Calculated properties

Cu3Co2Ni3 (space group P-4m2)
functional: PET-OMat-S (machine-learned potential)
conventional cell volume: 89.24 Å³
number of atoms in the cell: 8
volume per atom: 11.16 Å³

PtSnWS6 (space group P3m1)
functional: rev-vdW-DF2
conventional cell volume: 179.4 Å³
number of formula units Z: 1